## D03 AlFe3, (111) biaxial strain, ε∥ = +3.6%, ε⊥ = 0
r²SCAN+SOC results
net magnetic moment: 1.94 μB/atom
lab value: unstrained AlFe3 (Fm-3m): saturation moment per atom = 1.3 μB